Simulation summary

compound, space group, case, functional, remark, result
infinite-layer CuSrO₂, P4/mmm, at 8 gigapascals, PBEsol+DMFT, -, Sommerfeld coefficient 2.872 mJ/(mol K²)
CePu₂I₆ (cerium plutonium iodide), C2/m, -, r²SCAN+rVV10, -, E_coh 3.69 eV atom⁻¹; total DOS at the Fermi energy 0.80 per eV per atom; band-structure Sommerfeld coefficient γ_band 17.01 mJ/(mol K²); density 6.47 g/cc; formation enthalpy with spin-orbit coupling -1.357 eV atom⁻¹
SrRu2Al10, Cmcm, -, r²SCAN, -, energy above the hull (EAH) 1 meV atom⁻¹; E_coh 4.34 eV atom⁻¹; total DOS at the Fermi energy 0.33 per eV per atom; band-structure Sommerfeld coefficient γ_band 10.3 mJ/(mol K²); density 4.31 g/cc
Rh3ZnGa2, P4/mmm, -, r²SCAN, -, energy above the hull (EAH) 16 meV atom⁻¹; E_coh 4.61 eV atom⁻¹; total DOS at the Fermi energy 0.22 per eV per atom; band-structure Sommerfeld coefficient γ_band 3.06 mJ/(mol K²); density 10.6 g/cc
Sr₃Rh₂Sb₃ (strontium rhodium antimonide), Cmcm, -, r²SCAN+rVV10, -, energy above the hull (EAH) 50 meV atom⁻¹; E_coh 4.15 eV atom⁻¹; total DOS at the Fermi energy 0.58 per eV per atom; band-structure Sommerfeld coefficient γ_band 10.96 mJ/(mol K²); density 6.58 g/cc; formation enthalpy with spin-orbit coupling -0.913 eV atom⁻¹
Cu₃Sn with nickel occupying 6 out of 30 copper sites and lead occupying 1 out of 10 tin sites, -, -, r²SCAN, -, relative formation volume -10.5 %; enthalpy of formation -0.0187 eV/atom; decomposition energy (compound minus competing phases) 0.070 eV/atom
UFeZn2, P21/m, -, "r²SCAN, harmonic, at constant volume", -, lattice specific heat at 298 K in the harmonic approximation (r2SCAN) 94.4 J/(mol K)
V4CrSi3, I4/mcm, -, r²SCAN, -, energy above the hull (EAH) 0.0 meV atom⁻¹; E_coh 5.08 eV atom⁻¹; total DOS at the Fermi energy 0.63 per eV per atom; band-structure Sommerfeld coefficient γ_band 11.84 mJ/(mol K²); density 5.57 g/cc
Al₂Ti₇O₁₅ (aluminum titanium oxide), C2/m, -, r²SCAN, -, energy above the hull (EAH) 5 meV atom⁻¹; E_coh 6.70 eV atom⁻¹; total DOS at the Fermi energy 0.28 per eV per atom; band-structure Sommerfeld coefficient γ_band 16.1 mJ/(mol K²); density 4.17 g/cc
glassy Fe₆₃Co₁₃Ta₁₀B₁₄, -, -, r²SCAN, a learned potential made the glass, phonon entropy at 300 K 3.34 k_B per atom; ZPE 43.0 meV atom⁻¹
CoCaP₄O₁₂, C2/c, -, r²SCAN+U, -, vibrational entropy at 50 K 22 J/(mol K); vibrational entropy at 100 K 76 J/(mol K); vibrational entropy at 200 K 191 J/(mol K); vibrational entropy at 298 K 293 J/(mol K); vibrational entropy at 600 K 527 J/(mol K); vibrational entropy at 1000 K 734 J/(mol K)
MgBa₄SbO₈, Cmmm, -, r²SCAN, -, energy above the hull (EAH) 0.0 meV atom⁻¹; E_coh 5.10 eV atom⁻¹; total DOS at the Fermi energy 0.30 per eV per atom; band-structure Sommerfeld coefficient γ_band 9.9 mJ/(mol K²); density 6.09 g/cc; formation enthalpy with spin-orbit coupling -2.587 eV atom⁻¹
(SiO₂)₀.₆₉(ZnO)₀.₃₁ glass, -, -, r²SCAN+rVV10, a learned potential made the glass, phonon entropy at 300 K 2.02 k_B per atom; ZPE 93.7 meV atom⁻¹
Rh-Sn compound RhSn₂, I4/mcm, -, PBEsol+DMFT, -, Sommerfeld coefficient 2.835 mJ/(mol K²)
VW₃Se₈ (vanadium tungsten selenide), P6̄m2, -, r²SCAN+rVV10, -, vibrational entropy at 50 K 32 J/(mol K); vibrational entropy at 100 K 112 J/(mol K); vibrational entropy at 200 K 260 J/(mol K); vibrational entropy at 298 K 366 J/(mol K); vibrational entropy at 600 K 566 J/(mol K); vibrational entropy at 1000 K 718 J/(mol K)
SnAgTeSe, R3̄m, -, r²SCAN+rVV10, -, energy above the hull (EAH) 72 meV atom⁻¹; E_coh 3.17 eV atom⁻¹; total DOS at the Fermi energy 0.29 per eV per atom; band-structure Sommerfeld coefficient γ_band 2.72 mJ/(mol K²); density 6.72 g/cc; formation enthalpy with spin-orbit coupling -0.206 eV atom⁻¹
(ZnO)₀.₇₆₅(In₂O₃)₀.₂₃₅ glass, -, -, r²SCAN+rVV10, a learned potential made the glass, phonon entropy at 300 K 2.81 k_B per atom; ZPE 57.9 meV atom⁻¹
La-Y-Ir compound La₂YIr₂, P4/mbm, -, r²SCAN, -, energy above the hull (EAH) 95 meV atom⁻¹; E_coh 5.93 eV atom⁻¹; total DOS at the Fermi energy 0.91 per eV per atom; band-structure Sommerfeld coefficient γ_band 10.65 mJ/(mol K²); density 9.91 g/cc; formation enthalpy with spin-orbit coupling -0.654 eV atom⁻¹
ThCr2Si2-type Fe₂ErGe₂, I4/mmm, -, PBEsol+DMFT, -, Sommerfeld coefficient 22.520 mJ/(mol K²)
ordered Sc₀.₂₅Al₀.₇₅N, Cm, -, "r²SCAN, harmonic", -, "ω_upper/ω_lower of the lowest phonon gap (r2SCAN, 1 if none) 1.04; zero-point energy (r2SCAN) 90.1 meV atom⁻¹; r2SCAN phonon entropy Sph(298 K) 23.4 J/(mol K)"
NbTcSe₄ (niobium technetium selenide), Cm, -, r²SCAN+rVV10, -, energy above the hull (EAH) 58 meV atom⁻¹; E_coh 4.78 eV atom⁻¹; total DOS at the Fermi energy 0.36 per eV per atom; band-structure Sommerfeld coefficient γ_band 5.10 mJ/(mol K²); density 6.62 g/cc
Sr₃Lu₄O₉ (strontium lutetium oxide), R3, -, "r²SCAN, harmonic", -, "ω_upper/ω_lower of the lowest phonon gap (r2SCAN, 1 if none) 1.04; zero-point energy (r2SCAN) 50.9 meV atom⁻¹; r2SCAN phonon entropy Sph(298 K) 406 J/(mol K)"
La₂SnO₅ (lanthanum tin oxide), C2/m, -, "PET-MAD, harmonic, on a structure that the potential relaxed and DFT didn't", -, MLIP ratio of the top to the bottom of the first phonon gap (1 if gapless) 1; zero-point vibrational energy (ZPVE) from a machine-learning interatomic potential 54.8 meV atom⁻¹; vibrational entropy at 298 K from a machine-learning potential 182.4 J/(mol K)
Zr-Ta-Fe compound Zr₂TaFe, P4mm, "(110) face, slab thickness = 8.8 Å", PBEsol+DMFT, -, Sommerfeld coefficient 14.520 mJ/(mol K²)
Ho-Pt-In compound HoPt₄In, F4̄3m, -, r²SCAN, 4f levels left out, energy above the hull (EAH) 84 meV atom⁻¹; total DOS at the Fermi energy 0.58 per eV per atom; band-structure Sommerfeld coefficient γ_band 8.22 mJ/(mol K²); density 16.23 g/cc; formation enthalpy with spin-orbit coupling -0.852 eV atom⁻¹
ordered Mg₀.₇₅Hg₀.₂₅Te, P4̄3m, -, r²SCAN+rVV10, -, vibrational entropy at 50 K 18.0 J/(mol K); vibrational entropy at 100 K 37.4 J/(mol K); vibrational entropy at 200 K 65.4 J/(mol K); vibrational entropy at 298 K 83.8 J/(mol K); vibrational entropy at 600 K 117.6 J/(mol K); vibrational entropy at 1000 K 143.0 J/(mol K)
BNSO3F4, P1, -, "a learned potential, harmonic, at constant volume, on a structure that the potential relaxed and DFT didn't", -, harmonic heat capacity at 298 K by a learned potential 177 J/(mol K)
BaSrNiWO6, F-43m, -, r²SCAN+U, -, vibrational entropy at 50 K 21 J/(mol K); vibrational entropy at 100 K 71 J/(mol K); vibrational entropy at 200 K 164 J/(mol K); vibrational entropy at 298 K 237 J/(mol K); vibrational entropy at 600 K 391 J/(mol K); vibrational entropy at 1000 K 513 J/(mol K)
MnRhSe₄ (manganese rhodium selenide), P2/m, -, r²SCAN+rVV10, -, energy above the hull (EAH) 52 meV atom⁻¹; E_coh 3.91 eV atom⁻¹; total DOS at the Fermi energy 0.42 per eV per atom; band-structure Sommerfeld coefficient γ_band 5.94 mJ/(mol K²); density 6.58 g/cc
(SiO₂)₀.₆₉₈(Al₂O₃)₀.₁₈₃(CaO)₀.₁₁₈ glass, -, -, r²SCAN+rVV10, a learned potential made the glass, phonon entropy at 300 K 1.78 k_B per atom; ZPE 97.3 meV atom⁻¹
TmRh₄Ge₂ (thulium rhodium germanide), Pnma, -, r²SCAN, -, energy above the hull (EAH) 0.0 meV atom⁻¹; total DOS at the Fermi energy 0.37 per eV per atom; band-structure Sommerfeld coefficient γ_band 6.16 mJ/(mol K²); density 11.26 g/cc
LaCuGe (lanthanum copper germanide), P6̄m2, -, r²SCAN, -, energy above the hull (EAH) 23 meV atom⁻¹; E_coh 4.62 eV atom⁻¹; total DOS at the Fermi energy 0.45 per eV per atom; band-structure Sommerfeld coefficient γ_band 3.18 mJ/(mol K²); density 6.91 g/cc